Computed values

Task: estimate the r2SCAN result for tetragonal Al<sub>4</sub>Ti<sub>5</sub>La [P4/mmm].
Answer: volume of the conventional unit cell 179.0 Å³, number of atoms in the cell 10 and volume per atom 17.90 Å³

Task: estimate the r²SCAN+rVV10 result for hexagonal AlTaTi<sub>2</sub>C<sub>2</sub> [P6<sub>3</sub>/mmc].
Answer: volume of the conventional unit cell (12 atoms) 154.3 Å³ and volume per atom 12.86 Å³

Q: What does PBEsol give for orthorhombic HgTi [Pmma]?
A: The volume of the conventional unit cell (Z = 2) is 72.18 Å³.

Task: estimate the HSE06+D3 result for cubic Laves phase Cu<sub>2</sub>Mg.
Answer: volume of the conventional unit cell (24 atoms) 328.6 Å³

Task: estimate the r²SCAN+U result for monoclinic RhCu<sub>16</sub>Y<sub>7</sub>O<sub>32</sub> [C2].
Answer: volume of the conventional unit cell (Z = 2) 1203 Å³

Task: estimate the r2SCAN result for tetragonal GdSr<sub>2</sub>NaTe<sub>4</sub> [I4/mmm].
Answer: volume of the conventional unit cell (16 atoms) 561.1 Å³

Task: estimate the r2SCAN result for hexagonal CuGe [P6<sub>3</sub>/mmc].
Answer: volume of the conventional unit cell 61.04 Å³, number of atoms in the cell 4 and volume per atom 15.26 Å³

Q: What does r2SCAN give for tetragonal AlTi<sub>2</sub>YC [P4/mmm]?
A: The volume of the conventional unit cell (5 atoms) is 86.24 Å³.

Q: What does MS0 give for Sc3Ti3FeBiSb [P-6] (remark: doubtful)?
A: The volume of the conventional unit cell (Z = 1) is 183.4 Å³.

Q: What does PBE give for monoclinic GaIn<sub>2</sub>AlN<sub>4</sub> [Cm]?
A: The volume of the conventional unit cell is 215.8 Å³, the number of formula units Z is 2 and the volume per atom is 13.49 Å³.

Task: estimate the PET-OMat-S (machine-learned potential) result for Pb2Si3Ge5 [Cm].
Answer: volume of the conventional unit cell (20 atoms) 518.5 Å³

Task: estimate the AM05 result for tetragonal TlCs<sub>2</sub>Cl<sub>5</sub> [I4mm].
Answer: volume of the conventional unit cell 620.9 Å³ and number of formula units Z 2

Q: What does r²SCAN+rVV10 give for Cs4Au2HBr [P2/m]?
A: The volume of the conventional unit cell is 345.2 Å³, the number of atoms in the cell is 8 and the volume per atom is 43.15 Å³.

Task: estimate the PET-OMat-S (machine-learned potential) result for rhombohedral Hf<sub>2</sub>FeAgO<sub>6</sub> [R3].
Answer: volume of the conventional unit cell (hexagonal axes, Z = 3) 371.4 Å³ and volume per atom 12.38 Å³

Task: estimate the r2SCAN result for rhombohedral TaTi<sub>2</sub>B<sub>6</sub> [R-3m].
Answer: volume of the conventional unit cell (hexagonal axes, 27 atoms) 235.2 Å³

Q: What does WC give for tetragonal Ni<sub>6</sub>SbSe<sub>2</sub> [I4mm]?
A: The volume of the conventional unit cell (Z = 2) is 251.8 Å³ and the volume per atom is 13.99 Å³.

Q: What does PBEsol give for rhombohedral PbSnAu<sub>6</sub>Rb<sub>2</sub> [R3m]?
A: The volume of the conventional unit cell (hexagonal axes) is 847.8 Å³ and the number of atoms in the cell is 30.

Task: estimate the r2SCAN result for Sc6Ru5Sn [Immm].
Answer: volume of the conventional unit cell 411.6 Å³ and number of formula units Z 2

Q: What does r²SCAN+SOC give for cubic La<sub>2</sub>MgY [Fm-3m]?
A: The volume of the conventional unit cell is 533.3 Å³ and the number of atoms in the cell is 16.

Task: estimate the EAM (force field) result for B2 MgAu.
Answer: volume of the conventional unit cell 38.17 Å³, number of atoms in the cell 2 and volume per atom 19.09 Å³

Task: estimate the HSE06 result for monoclinic MgSbSe<sub>2</sub>I [C2/m].
Answer: volume of the conventional unit cell 566.5 Å³ and number of formula units Z 4

Task: estimate the LDA result for alpha-calcium tetraborate.
Answer: volume of the conventional unit cell (96 atoms) 908.2 Å³

Task: estimate the r²SCAN+rVV10 result for monoclinic NaB<sub>3</sub>O<sub>5</sub> (sodium triborate) [P2<sub>1</sub>].
Answer: volume of the conventional unit cell 165.2 Å³ and number of atoms in the cell 18

Task: estimate the MACE-MPA-0 (machine-learned potential) result for Bi2Sb4As3Se3 [P-1].
Answer: volume of the conventional unit cell (Z = 1) 327.3 Å³

Q: What does PBEsol+SOC give for tetragonal BaTe<sub>3</sub> (barium tritelluride) [P-42<sub>1</sub>m]?
A: The volume of the conventional unit cell is 264.1 Å³, the number of atoms in the cell is 8 and the volume per atom is 33.01 Å³.

Q: What does revPBE give for tetragonal ZnMgO<sub>2</sub> [P4/mmm]?
A: The volume of the conventional unit cell is 40.75 Å³ and the number of formula units Z is 1.

Task: estimate the r²SCAN+rVV10 result for trigonal LaAlO<sub>3</sub> (LAO) [P3m1].
Answer: volume of the conventional unit cell (5 atoms) 66.19 Å³

Task: estimate the r²SCAN+rVV10 result for tetragonal InCuRb<sub>2</sub>Cl<sub>6</sub> [I4/mmm].
Answer: volume of the conventional unit cell 1012 Å³ and number of atoms in the cell 40

Task: estimate the r2SCAN result for tetragonal Au<sub>2</sub>NaKH<sub>6</sub> [P4/nmm].
Answer: volume of the conventional unit cell 258.4 Å³ and number of formula units Z 2

Task: estimate the HSE06 result for Rb2PdTe [Cmcm].
Answer: volume of the conventional unit cell (16 atoms) 569.9 Å³

Q: What does r²SCAN+rVV10 give for tetragonal SnGa<sub>2</sub>Te [I-42d]?
A: The volume of the conventional unit cell (16 atoms) is 473.0 Å³ and the volume per atom is 29.56 Å³.

Task: estimate the HSE06+D3 result for orthorhombic LaSrPTe [Pmmn].
Answer: volume of the conventional unit cell 244.0 Å³, number of atoms in the cell 8 and volume per atom 30.50 Å³